[rVV10] Mn2SbBr (space group P3m1): cell volume V (Z = 1) = 100.9 Å³, volume per atom = 25.22 Å³
[optB86b-vdW] Tl3AsSe4 (space group I-43m): cell volume V (Z = 2) = 474.7 Å³